DFT results

- GaPd2MgLa (#119): DFT-r2SCAN interband contribution to ε2 at 3 eV 10, interband contribution to ε2 at 5 eV 4.8
- K2CdUS4 (P2/m): r2SCAN+rVV10 net magnetization 0.25 μB/atom